Calculated properties

LaRu2RhB2 [Cmmm]; r²SCAN; bulk modulus B$_0$: 218 GPa
CaLaAl$_2$Si$_2$ [P$\bar{3}$m1, #164]; r²SCAN; bulk modulus B$_0$: 68 GPa